DFT results

We ran r2SCAN+rVV10 on CdLaPSe (space group P3m1, #156) (elements: metals) and found that its E_form of the lowest-energy stoichiometric antisite pair is 1.83 eV. When AlU (space group Pmma, #51) is calculated with r²SCAN, the bare plasma frequency ω_pl is 3.35 eV, the RMS Fermi velocity is 2.66 ×10⁵ m/s, the electrical resistivity times electron MFP is 12.8 ×10⁻¹⁶ Ω m², the lowest Drude plasma frequency is 2.99 eV, the largest principal value of ω_p is 3.84 eV and the figure of merit ρλ along the optimal transport axis is 10.4 ×10⁻¹⁶ Ω m². We ran r²SCAN on Ta4GeC2 (space group Cmcm) and found that its C 2p PDOS per atom integrated over occupied states is 3.3 and its C 2p-band center vs. E_F (occupied states) is -5.10 eV. We ran r²SCAN on cadmium metaniobate (space group C2/m, #12) (biaxially strained by -2.4% in the (001) plane) and found that its strong-absorption edge at α = 10 × 10⁴ cm⁻¹ is 4.585 eV, its R at 589 nm is 14.66 %, its n(589 nm) is 2.241, its Im(ñ) at 589 nm is 0.000, its n(193 nm) is 2.142 and its Im(ñ) at 193 nm is 1.446. When Ge3Cl5F (space group Cm, #8) is calculated with r2SCAN+rVV10 shifted to the HSE06 gap, the refractive index n (λ → ∞) is 2.01, the electronic dielectric constant is 4.05, the n(589 nm) is 2.10, the optical anisotropy Δn in the long-wavelength limit is 0.132, the birefringence at a wavelength of 589 nm is 0.168 and the Abbe no. is 16. We ran r²SCAN on Ni2NbP2 (space group P-3m1, #164) and found that its unscreened intraband plasma energy is 4.68 eV, its minimum unscreened plasma energy over polarizations is 4.37 eV, its lowest plasmon frequency is 20.90 eV, its solar energy absorption of an opaque layer is 45 %, its visible light transmission (VLT) through a 10 nm film is 22 % and its width of the hyperbolic region is 0.00 eV. We ran HSE on a C substitutional on O (C(O)) in vanadium(V) oxide (space group Cc, #9) (site at 0.39 0.24 0.61, multiplicity 4, Wyckoff letter a) and found that its trap level E_t − E_v (4+/3+) is 1.58 eV and its trap depth E_c − E_t (4+/3+) is 1.39 eV. When TlYTe2 (space group R-3m) is calculated with strained cells' stresses (r2SCAN+rVV10), the longitudinal (P-wave) modulus fed into AMSET is 65 GPa. We ran r2SCAN with HSE06 band edges on interstitial Cu in orthorhombic YF3 (space group Pnma) (remark: further charges may be stable) and found that its no-phonon line energy for electron trapping by the defect in charge state +2 is 5.94 eV, its lattice relaxation energy for electron capture by the +2 charge state is 1.85 eV, its mean phonon energy of the q → q − 1 electron-capture transition with q = +2 is 57 meV, its lower bound on the HR factor for electron capture at charge +2 is 32.6, its classical barrier for nonradiative electron capture in the +2 charge state is 2.26 eV and its emission maximum assuming radiative electron capture by a center of charge +2 is 4.09 eV. When a H interstitial defect paired with a C substitutional on O (H(i)–C(O)) in monoclinic hafnia is calculated with HSE (remark: C_O–H_i(+7) may not be converged; C_O–H_i(+5) may not be converged), the trap level E_t − E_v (7+/5+) is 1.35 eV and the trap depth E_c − E_t (7+/5+) is 4.34 eV. When Sc3Li2NaS6 (space group C2/m, #12) is calculated with r²SCAN, the closest Sc–S contact distance is 2.56 Å, the closest Li–S contact distance is 2.67 Å and the closest Na–S contact distance is 2.76 Å. When minrecordite CaZnC2O6 is calculated with r²SCAN, the avg. on-site spring constant k of Ca is 126 N/m, the avg. on-site spring constant k of Zn is 130 N/m, the avg. on-site spring constant k of C is 896 N/m and the avg. on-site spring constant k of O is 396 N/m. We ran r2SCAN with HSE06 band edges on a K substitutional on Ba (K(Ba)) in barium sulfate (space group Pnma, #62) (in the growth limit that most favours this defect) (remark: further charges may be stable) and found that its formation energy at the VBM for charge state 0 is 1.09 eV and its formation energy at the VBM for charge state -1 is 2.63 eV. We ran r2SCAN+rVV10 shifted to the HSE06 gap on PtCs4P2 (space group R-3m, #166) and found that its optical absorption edge at 10 μm⁻¹ (direct transitions only) is 1.37 eV and its ideal PCE at 0.5 μm absorber thickness (direct transitions only) is 22.6 %. We ran GGA-PBEsol on potassium peroxide (space group P-6m2, #187) and found that its minimum optical phonon frequency ω_min at the Γ point (imaginary modes negative) is 100.3 cm-1. We ran r²SCAN on calcium zirconium borate (space group R-3, #148) and found that its phonon free energy at 50 K is 96 meV per atom, its phonon free energy at 100 K is 95 meV per atom, its phonon free energy at 200 K is 88 meV per atom, its phonon free energy at 298 K is 75 meV per atom, its phonon free energy at 600 K is 4 meV per atom and its phonon free energy at 1000 K is -140 meV per atom. We ran r²SCAN on MnCrTaTi (space group F-43m, #216) and found that its closest Ta–Cr contact distance is 2.64 Å, its closest Ti–Cr contact distance is 2.64 Å and its closest Ti–Mn contact distance is 2.64 Å. When TlDy (space group Pm-3m, #221) is calculated with r²SCAN, the shear modulus of elasticity is 19 GPa and the Young's modulus of elasticity is 52 GPa. When beta-Ta2H (space group C222) is calculated with r²SCAN, the small-sphere absorption in water over the 400–700 nm range is 13 μm²/μm³ and the small-sphere absorption in water over the 700–1350 nm range is 6.9 μm²/μm³. When AlPt6Rh (space group P4/mmm, #123) is calculated with r²SCAN, the bulk modulus K is 250 GPa. When K3OCl (space group Pnma, #62) is calculated with r2SCAN+rVV10 shifted to the HSE06 gap, the refractive index for 589 nm light polarised parallel to the a-axis is 1.67, the RI at 589 nm (along b) is 1.66 and the refractive index for 589 nm light polarised parallel to the c-axis is 1.66. When a Cr substitutional on Mg (Cr(Mg)) in MgSr2H6 (space group P-3m1, #164) is calculated with r2SCAN with HSE06 band edges, the no-phonon line energy for electron trapping by the defect in charge state +4 is 2.32 eV, the lattice relaxation energy for electron capture by the +4 charge state is 1.16 eV, the mean phonon energy of the q → q − 1 electron-capture transition with q = +4 is 63 meV, the lower bound on the HR factor for electron capture at charge +4 is 18.3, the classical barrier for nonradiative electron capture in the +4 charge state is 0.29 eV and the emission maximum assuming radiative electron capture by a center of charge +4 is 1.16 eV. When Co5V3 (space group Cmmm, #65) is calculated with r²SCAN, the interband part of Im ε(ω) at a photon energy of 3 eV is 29 and the interband part of Im ε(ω) at a photon energy of 5 eV is 7.8. When Zn6NbHf (space group P4/mmm, #123) is calculated with GGA-PBEsol, the bulk modulus K is 126 GPa. When InAgK2F6 (space group R-3, #148) is calculated with r²SCAN, the formation energy per atom is -2.60 eV per atom. We ran r2SCAN, against HSE06's band edges on a Cd substitutional on Al (Cd(Al)) in ordered Sc0.25Al0.75N (space group Cm, #8) and found that its E_A − E_V is 1.25 eV, its deepest defect level measured from the nearest band edge is 1.25 eV, its defect emission peak energy is 3.35 eV and its classical carrier capture barrier ΔE_b is 6.68 eV. We ran r2SCAN with spin–orbit coupling on electrons in the conduction band of CuCsO (space group Cmcm, #63) (remark: The undoped crystal's own electrons and holes change the coefficient by 10 μV/K or more up to 10¹⁸ per cm³ at 900 K, and the second set's often at heavier doping and lower temperature too. Those values hang on the gap, and on giving electrons and holes the same relaxation time. r2SCAN usually makes a gap too narrow. HSE06 gives these bands a gap of 2.20 eV) and found that its Seebeck coefficient (1e+18 cm⁻³ doping, 900 K) is -663 μV K⁻¹, its Seebeck coefficient (1e+19 cm⁻³ doping, 900 K) is -485 μV K⁻¹, its Seebeck coefficient (1e+20 cm⁻³ doping, 900 K) is -290 μV K⁻¹ and its Seebeck coefficient (1e+21 cm⁻³ doping, 900 K) is -113 μV K⁻¹. We ran r²SCAN on ordered Sr1.5Ca3.5Au2 (space group C2/m, #12) and found that its mean atoms-in-molecules (AIM) charge on Sr is 1.23 e, its mean atoms-in-molecules (AIM) charge on Ca is 1.02 e and its mean atoms-in-molecules (AIM) charge on Au is -2.70 e. We ran HSE on Ag2La2O5 (space group C2/m, #12) (-4.5% biaxial (100) strain at constant perpendicular cell length) and found that its computed E_g is 0.00 eV. We ran PET-MAD-S 1.6 (machine-learned potential) on Ag6SrF8 (space group R-3, #148) (uniaxial strain ε = +1.5% along [1-100]) and found that its cell volume per atom is 15.6 Å³/atom. When beta-CuCNS (space group R3m, #160) (-3% biaxial (10-10) strain at constant perpendicular cell length) is calculated with WC, the E_strain is 18.96 meV per atom and the ⟨σ_∥⟩ (tension positive) is -6.378 GPa. When Al6P5As (space group C222, #21) is calculated with GFN1-xTB (tight binding), the cell volume per atom is 21.5 Å³/atom.